Calculated properties

## ScGe (Pnma)
r2SCAN meta-GGA results
states at the Fermi level per eV per atom of its element (Sc 3d): 0.63
states at the Fermi level per eV per atom of its element (Ge 4s): 0.008
states at the Fermi level per eV per atom of its element (Ge 4p): 0.15

## CaCu (Cmcm)
r2SCAN meta-GGA results
states at the Fermi level per eV per atom of its element (Ca 3d): 0.49
states at the Fermi level per eV per atom of its element (Cu 3d): 0.060

## Ti₆NS₂ (#12)
r2SCAN meta-GGA results
states at the Fermi level per eV per atom of its element (Ti 3d): 0.84
states at the Fermi level per eV per atom of its element (N 2p): 0.039
states at the Fermi level per eV per atom of its element (S 3p): 0.063

## RhPdZnSn (#119)
r2SCAN meta-GGA results
states at the Fermi level per eV per atom of its element (Rh 4d): 0.55
states at the Fermi level per eV per atom of its element (Pd 4d): 0.25
states at the Fermi level per eV per atom of its element (Zn 3d): 0.007
states at the Fermi level per eV per atom of its element (Sn 5s): 0.049
states at the Fermi level per eV per atom of its element (Sn 5p): 0.42

## Sr₃Cu₄Ag₂ (#12)
r2SCAN meta-GGA results
states at the Fermi level per eV per atom of its element (Sr 4d): 0.42
states at the Fermi level per eV per atom of its element (Cu 3d): 0.055
states at the Fermi level per eV per atom of its element (Ag 4d): 0.029

## Ta₂NbWB₄ (#38)
r2SCAN meta-GGA results
states at the Fermi level per eV per atom of its element (Ta 5d): 0.42
states at the Fermi level per eV per atom of its element (Nb 4d): 0.44
states at the Fermi level per eV per atom of its element (W 5d): 0.53
states at the Fermi level per eV per atom of its element (B 2p): 0.066

## CaAu₁₁In (#12)
r2SCAN meta-GGA results
states at the Fermi level per eV per atom of its element (Ca 3d): 0.24
states at the Fermi level per eV per atom of its element (Au 5d): 0.080
states at the Fermi level per eV per atom of its element (In 5s): 0.091
states at the Fermi level per eV per atom of its element (In 5p): 0.47

## Ba3Zn2Sn7 (Cmmm)
r2SCAN meta-GGA results
states at the Fermi level per eV per atom of its element (Ba 5d): 0.33
states at the Fermi level per eV per atom of its element (Zn 3d): 0.013
states at the Fermi level per eV per atom of its element (Sn 5s): 0.045
states at the Fermi level per eV per atom of its element (Sn 5p): 0.39

## Mo₆RuGa (#200)
r2SCAN meta-GGA results
states at the Fermi level per eV per atom of its element (Mo 4d): 1.02
states at the Fermi level per eV per atom of its element (Ru 4d): 1.41
states at the Fermi level per eV per atom of its element (Ga 4s): 0.079
states at the Fermi level per eV per atom of its element (Ga 4p): 0.25

## Hf₅Zr₅Sn₆ (#38)
r2SCAN meta-GGA results
states at the Fermi level per eV per atom of its element (Hf 5d): 0.70
states at the Fermi level per eV per atom of its element (Zr 4d): 0.66
states at the Fermi level per eV per atom of its element (Sn 5s): 0.006
states at the Fermi level per eV per atom of its element (Sn 5p): 0.077

## Nb6Mo3Fe (P21/m)
r2SCAN meta-GGA results
states at the Fermi level per eV per atom of its element (Nb 4d): 0.58
states at the Fermi level per eV per atom of its element (Mo 4d): 0.57
states at the Fermi level per eV per atom of its element (Fe 3d): 0.76

## Y₃Rh₉Sn₃Ge₂ (#189)
r2SCAN meta-GGA results
states at the Fermi level per eV per atom of its element (Y 4d): 0.14
states at the Fermi level per eV per atom of its element (Rh 4d): 0.18
states at the Fermi level per eV per atom of its element (Sn 5s): 0.036
states at the Fermi level per eV per atom of its element (Sn 5p): 0.12
states at the Fermi level per eV per atom of its element (Ge 4s): 0.060
states at the Fermi level per eV per atom of its element (Ge 4p): 0.11

## VFeCo₂ (#166)
r2SCAN meta-GGA results
states at the Fermi level per eV per atom of its element (V 3d): 0.50
states at the Fermi level per eV per atom of its element (Fe 3d): 0.65
states at the Fermi level per eV per atom of its element (Co 3d): 0.81

## YMnRu (#74)
r2SCAN meta-GGA results
states at the Fermi level per eV per atom of its element (Y 4d): 0.57
states at the Fermi level per eV per atom of its element (Mn 3d): 0.41
states at the Fermi level per eV per atom of its element (Ru 4d): 0.82

## PdCu8 (I4/mmm)
r2SCAN meta-GGA results
states at the Fermi level per eV per atom of its element (Pd 4d): 0.16
states at the Fermi level per eV per atom of its element (Cu 3d): 0.098

## MgMn₃Rh₃P₄ (#187)
r2SCAN meta-GGA results
states at the Fermi level per eV per atom of its element (Mn 3d): 0.49
states at the Fermi level per eV per atom of its element (Rh 4d): 0.51
states at the Fermi level per eV per atom of its element (P 3p): 0.28

## Ca3LaPt2 (Pmc21)
r2SCAN meta-GGA results
states at the Fermi level per eV per atom of its element (Ca 3d): 0.44
states at the Fermi level per eV per atom of its element (La 5d): 1.31
states at the Fermi level per eV per atom of its element (La 4f): 0.096
states at the Fermi level per eV per atom of its element (Pt 5d): 0.12

## BaNi2Cu3 (Cmcm)
r2SCAN meta-GGA results
states at the Fermi level per eV per atom of its element (Ba 5d): 0.53
states at the Fermi level per eV per atom of its element (Ni 3d): 1.11
states at the Fermi level per eV per atom of its element (Cu 3d): 0.19

## BaSrPt₄ (#216)
r2SCAN meta-GGA results
states at the Fermi level per eV per atom of its element (Ba 5d): 0.41
states at the Fermi level per eV per atom of its element (Sr 4d): 0.27
states at the Fermi level per eV per atom of its element (Pt 5d): 0.51

## La₃Al (#221)
r2SCAN meta-GGA results
states at the Fermi level per eV per atom of its element (La 5d): 1.38
states at the Fermi level per eV per atom of its element (La 4f): 0.16
states at the Fermi level per eV per atom of its element (Al 3p): 0.80

## La₃Zn₂Si₃ (#63)
r2SCAN meta-GGA results
states at the Fermi level per eV per atom of its element (La 5d): 1.15
states at the Fermi level per eV per atom of its element (La 4f): 0.10
states at the Fermi level per eV per atom of its element (Zn 3d): 0.019
states at the Fermi level per eV per atom of its element (Si 3p): 0.30

## LiCo₂Ge (#225)
r2SCAN meta-GGA results
states at the Fermi level per eV per atom of its element (Co 3d): 0.52
states at the Fermi level per eV per atom of its element (Ge 4s): 0.018
states at the Fermi level per eV per atom of its element (Ge 4p): 0.16

## AcNiSbH (#156)
r2SCAN meta-GGA results
states at the Fermi level per eV per atom of its element (Ac 6d): 0.40
states at the Fermi level per eV per atom of its element (Ac 5f): 0.10
states at the Fermi level per eV per atom of its element (Ni 3d): 0.80
states at the Fermi level per eV per atom of its element (Sb 5s): 0.005
states at the Fermi level per eV per atom of its element (Sb 5p): 0.34
states at the Fermi level per eV per atom of its element (H 1s): 0.072

## AuV₂Te₆ (#12)
r²SCAN+rVV10 results
states at the Fermi level per eV per atom of its element (Au 5d): 0.074
states at the Fermi level per eV per atom of its element (V 3d): 0.83
states at the Fermi level per eV per atom of its element (Te 5s): 0.014
states at the Fermi level per eV per atom of its element (Te 5p): 0.26

## CaAuSb (#160)
r²SCAN+rVV10 results
states at the Fermi level per eV per atom of its element (Ca 3d): 0.17
states at the Fermi level per eV per atom of its element (Au 5d): 0.032
states at the Fermi level per eV per atom of its element (Sb 5s): 0.007
states at the Fermi level per eV per atom of its element (Sb 5p): 0.15

## ScMg₂Cu (#63)
r2SCAN meta-GGA results
states at the Fermi level per eV per atom of its element (Sc 3d): 1.45
states at the Fermi level per eV per atom of its element (Cu 3d): 0.060

## Li₂TiIr₂ZnGa₂ (#115)
r2SCAN meta-GGA results
states at the Fermi level per eV per atom of its element (Ti 3d): 1.29
states at the Fermi level per eV per atom of its element (Ir 5d): 0.49
states at the Fermi level per eV per atom of its element (Zn 3d): 0.019
states at the Fermi level per eV per atom of its element (Ga 4s): 0.050
states at the Fermi level per eV per atom of its element (Ga 4p): 0.58

## ZrSe (#62)
r2SCAN meta-GGA results
states at the Fermi level per eV per atom of its element (Zr 4d): 0.55
states at the Fermi level per eV per atom of its element (Se 4p): 0.037

## ZrInBi (#129)
r²SCAN+rVV10 results
states at the Fermi level per eV per atom of its element (Zr 4d): 0.60
states at the Fermi level per eV per atom of its element (In 5s): 0.089
states at the Fermi level per eV per atom of its element (In 5p): 0.36
states at the Fermi level per eV per atom of its element (Bi 6s): 0.039
states at the Fermi level per eV per atom of its element (Bi 6p): 0.15

## Mg₁₄FeSn (#38)
r2SCAN meta-GGA results
states at the Fermi level per eV per atom of its element (Fe 3d): 0.80
states at the Fermi level per eV per atom of its element (Sn 5s): 0.049
states at the Fermi level per eV per atom of its element (Sn 5p): 0.38

## Mg₂Pt₅Cu (#139)
r2SCAN meta-GGA results
states at the Fermi level per eV per atom of its element (Pt 5d): 0.57
states at the Fermi level per eV per atom of its element (Cu 3d): 0.17

## ZrIrSn (#189)
r2SCAN meta-GGA results
states at the Fermi level per eV per atom of its element (Zr 4d): 0.18
states at the Fermi level per eV per atom of its element (Ir 5d): 0.12
states at the Fermi level per eV per atom of its element (Sn 5s): 0.005
states at the Fermi level per eV per atom of its element (Sn 5p): 0.055